Ba2CaSb2 (space group Ibam, no. 72) by r2SCAN+rVV10 -> energy above hull 30 meV/atom, cohesive energy 3.71 eV/atom, density 4.46 g/cm³, formation energy with spin-orbit coupling -1.262 eV/atom
N2O4 (nitrogen tetroxide) (space group P-1, no. 2), valence-band holes by r2SCAN + spin-orbit coupling -> Seebeck coefficient at 900 K (doping 1e+18 per cm³) 805 μV/K, Seebeck coefficient at 900 K (doping 1e+19 per cm³) 607 μV/K, Seebeck coefficient at 900 K (doping 1e+20 per cm³) 408 μV/K, Seebeck coefficient at 900 K (doping 1e+21 per cm³) 212 μV/K
Tl2WCl2F4 (space group C2/m, no. 12) by r2SCAN+U -> hole mass (along b) 1.7 m_e, hole mass (along c) 18 m_e
Rb2ScInBr6 (space group R-3, no. 148) by r2SCAN+rVV10 -> formation energy -1.73 eV per atom
CaAc2Si2 (space group P4/mbm) by r²SCAN -> plasma frequency 2.10 eV, rms Fermi velocity 4.50 ×10⁵ m/s, resistivity times mean free path 52.3 ×10⁻¹⁶ Ω m², lowest plasma frequency 2.00 eV, highest plasma frequency 2.15 eV, resistivity times mean free path along best axis 51.5 ×10⁻¹⁶ Ω m²
Pd6AlSb2 (space group P-62m, no. 189) by r²SCAN -> unscreened plasma energy of free electrons 3.86 eV, least unscreened plasma energy over polarisations 3.79 eV, lowest plasmon 14.96 eV, plasmonic quality −ε1/ε2 at 633 nm 0.01, sunlight absorbed by an opaque piece 41 %, daylight through a 10 nm film 20 %
PdGa2O5 (space group C2/m, no. 12) by r2SCAN+rVV10 -> density 5.77 g/cm³, energy above competing phases 27 meV/atom, cohesive energy 4.60 eV/atom
TaN (space group I41md), electrons by r2SCAN + spin-orbit coupling (remark: The undoped crystal's own electrons and holes change the coefficient by 10 μV/K or more up to 10¹⁸ per cm³ at 600 K and up to 10¹⁹ at 900 K, and the second set's often at heavier doping and lower temperature too. Those values, of which some even have their sign reversed, hang on the gap, and on giving electrons and holes the same relaxation time. r2SCAN usually makes a gap too narrow. HSE06 gives these bands a gap of 0.75 eV) -> highest power factor over relaxation time (with a coefficient of at least 100 microvolt per K, 300 K) 16 ×10¹⁰ W/(m K² s)
Y2FeNiAl4 (space group Amm2, no. 38) by r²SCAN -> calculated band gap 0.00 eV
film of a-B0.5Ga0.5O0.91N0.39 on Ge by r2SCAN with hybrid band edges (remark: a learned potential made the glass; this method failed its lab check) -> electron barrier 2.144 eV, hole barrier 2.695 eV
ZrSnGe (space group P-1, no. 2) by r²SCAN -> net magnetic moment 0.00 μB per atom
amorphous Ta85La15 oxide by r2SCAN+rVV10 (remark: a learned potential made the glass) -> density 7.34 g/cm³
Hf3Pt4 (space group R-3, no. 148) by r²SCAN -> volume 17.8 Å³ per atom
Pt3In7 (space group Im-3m, no. 229), platinum-site aluminum, sublattice concentration 1/12 by GGA-PBEsol -> density of states within about 0.4 eV of the Fermi level 0.224 states/eV per atom
SnGeOF2 (space group C2/m, no. 12) by r2SCAN+rVV10 -> hole mass (at 8° from c) 0.99 m_e, hole mass (along b) 1.5 m_e, hole mass (at 8° from the normal to the bc plane) 3.0 m_e
CaSn2O5 (space group P-1, no. 2) by r²SCAN -> bulk over shear modulus 2.63, longitudinal sound speed 6.27 km/s, transverse sound speed 3.15 km/s, mean sound speed 3.53 km/s, Debye temperature 446 K, minimum lattice thermal conductivity 1.3 W/(m K)
Mg2GaPN4 (space group Pmn21, no. 31) by r²SCAN -> depth of the self-trapped hole's level 0.75 eV, hole self-trapping energy 0.16 eV
CaSnS2 (space group R-3m), interstitial H by the study of a defect (r2SCAN+rVV10, against HSE06's band edges) -> defect's formation energy in mid-gap, under the growth that favours it 1.50 eV, formation energy of interstitial H⁺ at the valence-band top 1.27 eV
epsilon-Au3In by r²SCAN -> shear modulus 18.5 GPa, Young's modulus 52.9 GPa, Poisson ratio 0.43, density 15.9 g/cm³, hydrostatic bulk modulus 123 GPa, universal anisotropy index 1.2
SrMoF6 (space group R-3m) by SevenNet-0 (machine-learned potential) -> elastic constant C11 -526.1 GPa, elastic constant C12 670.2 GPa, elastic constant C13 39.00 GPa, elastic constant C33 101.8 GPa, elastic constant C44 -96.27 GPa
MgCoSn3 (space group C2/m, no. 12) by r²SCAN -> states at the Fermi level per eV per atom of its element (Co 3d) 0.59, states at the Fermi level per eV per atom of its element (Sn 5s) 0.038, states at the Fermi level per eV per atom of its element (Sn 5p) 0.31
FeNi2Ga (space group Fm-3m), spins up-up-down-down by GGA-PBEsol (remark: doubtful: the run may have ended in a false, metastable or unconverged electronic or spin state) -> spin polarisation near the Fermi level -10.41 %
Y6SiSe3S2 (space group C2/m) by r²SCAN -> formation energy -1.98 eV per atom
Ag3Sc2AlO6 (space group C2/m, no. 12) by r2SCAN+rVV10 -> mean electron effective mass 0.56 electron masses
Y2Mg2Zn15 (space group R-3m, no. 166) by r²SCAN -> permittivity at 633 nm (ε1) -1.5, permittivity at 633 nm (ε2) 34
Fe2CoRhP2 (space group Pmc21, no. 26) by r2SCAN + spin-orbit coupling -> magnetic anisotropy energy 0.035 meV per magnetic atom, magnetic hardness parameter 0.69, bound on the energy product 85 kJ/m³, spin magnetisation 0.66 T
HfTaNi6 (space group P-6m2, no. 187), nickel-site aluminum (site 1 of 2), sublattice concentration 1/18 by r²SCAN -> lattice constant a 5.154 Å, lattice constant c 4.305 Å, mean distance from the doped site to its 12 nearest neighbours 2.623 Å, change in volume per atom 1.770 %
CsEuS2 (space group P63/mmc, no. 194) by GGA-PBEsol -> lowest optical phonon at the zone centre (negative if imaginary) 36.52 cm⁻¹
Sc3Zn2Si3 (space group Cmcm, no. 63) by r²SCAN -> reflectance (450 nm) 49 %, reflectance (550 nm) 52 %, reflectance (633 nm) 48 %, reflectance (650 nm) 47 %
Ta2Nb2In (space group C2/m) by r²SCAN -> permittivity at 633 nm (ε1) 0.87, permittivity at 633 nm (ε2) 27
ThTe3 (thorium tritelluride) (space group P21/m, no. 11) by r2SCAN+rVV10 -> energy above hull 0.0 meV/atom, cohesive energy 4.61 eV/atom, density 7.15 g/cm³, formation energy with spin-orbit coupling -1.137 eV/atom [measured: density = 7.44 g/cm³ (monoclinic, X-ray)]
Mo3S3Br (space group R-3, no. 148), neutral molybdenum vacancy, 28-atom host supercell, chemical potentials taken from the elemental phases by GGA-PBEsol -> formation energy 2.49 eV